Calculations on monoclinic TlAg<sub>4</sub>Te<sub>4</sub> [No. 12] with r2SCAN+rVV10 yield a flat-surface solar absorptance of 53 %, a −ε<sub>1</sub>/ε<sub>2</sub> at 633 nm of 0.00, a reflectivity at 633 nm of 49 %, a daylight transmittance at a film thickness of 10 nm of 48 % and a reflectance difference between polarizations at 633 nm of 36 points.